Compound & Space group & Method & Cell volume per atom [Å³/atom] \\
\hline
TaAu3 & P4/nmm & DFT (PBEsol) & 17 \\